formula & space group & case & theory & result \\
\hline
Co1 Si3 V12 & Pmmm, no. 47 & - & r2SCAN & plasma energy 2.30 eV; vF,rms 1.70 ×10⁵ m/s; product of resistivity and mean free path 17.6 ×10⁻¹⁶ Ω m²; smallest principal plasma frequency 2.14 eV; Drude plasma energy (maximum over directions) 2.40 eV; ρλ along the most favorable axis 15.7 ×10⁻¹⁶ Ω m² \\
Au(SeO3)Cl & P-1 & S on O's site, site 2i at 0.09 0.0 0.68 & HSE06 & transition level ε(+2/+1) measured from the VBM 0.03 eV; transition level ε(+2/+1) measured down from the CBM 2.72 eV; transition level ε(+1/0) measured from the VBM 0.42 eV; donor ionization energy (+1/0) 2.34 eV \\